Q: What does r²SCAN+rVV10 give for hexagonal SrTa₄O₁₁(10-12) deposited on cubic GeTe(110)?
A: The work of separation (WoS) is 1.10 J/m^2, the shortest film–substrate distance is 1.87 Å and the interfacial dipole is -0.825 eV.

Task: estimate the r²SCAN+rVV10 result for fcc Cu(111) deposited on tetragonal CuAlS₂(101), fit 2 (remark: this method failed a lab check: work of separation).
Answer: work of separation (WoS) 1.28 J/m^2

Q: What does r²SCAN+rVV10 give for fcc Rh(110) deposited on hexagonal AuSn(0001)?
A: The work of separation (WoS) is 3.54 J/m^2, the shortest film–substrate distance is 2.54 Å and the CPD is 0.194 eV.

Q: What does r²SCAN+rVV10 give for cubic BaMoO₃(100) deposited on monoclinic Sc₂Si₂O₇(110) (remark: this method failed a lab check: work of separation)?
A: The work of separation (WoS) is 1.12 J/m^2.

Task: estimate the r²SCAN+rVV10 result for Fd-3m Si(100) on I4/mmm Na2HgO2(001).
Answer: work of separation (WoS) 1.27 J/m^2, shortest film–substrate distance 1.60 Å and interfacial dipole 2.05 eV

Task: estimate the r²SCAN+rVV10 result for orthorhombic SrNbO₃(010) deposited on orthorhombic SrRuO₃(010).
Answer: work of separation (WoS) 3.97 J/m^2, shortest film–substrate distance 2.10 Å and CPD -2.34 eV

Q: What does r²SCAN+rVV10 give for hexagonal BeO(10-10) deposited on trigonal SrMg₂As₂(10-11)?
A: The work of separation (WoS) is 0.614 J/m^2, the shortest film–substrate distance is 2.07 Å and the interfacial dipole is -0.0133 eV.

Q: What does r²SCAN+rVV10 give for tetragonal AlGaAs₂(100) [zincblende (110)] deposited on cubic CuBr(110)?
A: The interfacial separation energy per unit area is 1.07 J/m^2, the shortest cross-interface distance d_min is 2.28 Å and the interfacial dipole is 0.20 eV.

Q: What does r²SCAN+rVV10 give for Ti-terminated 211 MAX-structured Ti₂SnC(0001) covered by Na(110)?
A: The interfacial cleavage energy is 1.38 J/m^2, the work of adhesion (capped at twice the metal surface energy) is 0.526 J/m^2, the Young contact angle θY is 0 ° and the interfacial spacing d is 2.90 Å.

Task: estimate the r²SCAN+rVV10 result for In(101) on Si-ended RuSi(111) (caesium chloride structure).
Answer: interfacial cleavage energy 1.51 J/m^2, work of adhesion (capped at twice the metal surface energy) 1.03 J/m^2, Young contact angle θY 0 ° and interfacial spacing d 2.25 Å

Q: What does r²SCAN+rVV10 give for trigonal Sb₂Te(0001) deposited on AlB2-type YSi₂(10-11)?
A: The work of separation (WoS) is 0.66 J/m^2, the shortest film–substrate distance is 2.82 Å and the CPD is 0.26 eV.

Task: estimate the r²SCAN+rVV10 result for orthorhombic BaTiO₃(010) deposited on cubic SrS(100).
Answer: work of separation (WoS) 0.53 J/m^2, shortest film–substrate distance 2.47 Å and interfacial dipole 0.45 eV